crystal	symmetry	case	functional	remark	result
Si₂S₃	#62	-	PBEsol, with the gap widened to HSE06's	-	electronic dielectric constant with a scissor shift to the HSE06 band gap 7.3; static relative permittivity εr with the bandgap opened to match HSE06 11.1
LaSn	Cmmm	-	r2SCAN	-	lanthanum electric field gradient (Vzz) 6.00 ×10²¹ V/m²; ηQ(La) 0.88; size of the La NMR quadrupolar coupling CQ 29.9 MHz; La NQR frequency ν_NQR (highest line) 5.87 MHz; tin electric field gradient (Vzz) -20.5 ×10²¹ V/m²; ηQ(Sn) 0.28
nickel disilicide (NiSi₂)	#225	(111)-oriented surface, without spin polarization	LDA	-	surface formation energy 1.29 J/m²
gallium fluoride (GaF₃)	#227	-	r2SCAN	-	bulk modulus divided by modulus of rigidity 1.54; longitudinal sound velocity vL 6.29 km s⁻¹; transverse speed of sound 3.71 km s⁻¹; average elastic wave velocity vm 4.11 km s⁻¹; TD 487 K; lower limit of lattice thermal conductivity 1.2 W/(m·K)
AuTcBr₆	#12	-	r2SCAN+rVV10	-	DOS effective mass md* of the conduction band 5.7 m0; effective density of states for electrons at T = 300 K 3.4e+20 cm^-3; gap to the next-higher conduction band in the same spin channel 0.00 eV; hole mass 2.0 m0; density-of-states mass md* for holes 2.9 m0; hole effective density of states (Nv) at 300 K 1.3e+20 cm^-3
amorphous ZrO₂ covered by crystalline Ta₃Ir, with 7 interfacial O atoms per nm²	-	-	r2SCAN with HSE06 band edges	a learned potential made the glass; doubtful	p-type Schottky barrier 3.691 eV
Sr₂SbSnP	#11	-	HSE06	-	calculated lowest direct band-gap energy E_dir 1.254 eV
CuAu-ordered InGaP2	P-4m2	interstitial Ga	r2SCAN with HSE06 band edges	further charges may be stable	ZPL energy for electron capture by the +2 charge state 1.18 eV; relaxation energy E_rel (electron capture, initial charge +2) 0.12 eV; free-to-bound emission peak (radiative electron capture, initial q = +2) 1.05 eV; emission linewidth at 300 K for electron capture by the +2 charge state 0.19 eV
Ir2AgAuSn8	I4/mmm	-	HSE06	-	B0 89 GPa
Zn₄BeO₅	#44	-	r2SCAN	-	V/N 10.7 Å³/atom
β-magnesium molybdate	-	Nb_Mo, atomic position 4i: 0.27, 0, 0.91	r2SCAN with HSE06 band edges	-	ZPL energy for electron capture by the 0 charge state 3.17 eV; relaxation energy E_rel (electron capture, initial charge 0) 0.88 eV; mean phonon energy ħω for electron capture at q = 0 67 meV; lower limit of the Huang-Rhys parameter for electron capture at q = 0 13.1; classical ΔEb for nonradiative electron capture at charge 0 1.50 eV; free-to-bound emission peak (radiative electron capture, initial q = 0) 2.30 eV
MnCr₃P₆Te₂O₂₄	#1	-	HSE06	-	calculated band gap 1.68 eV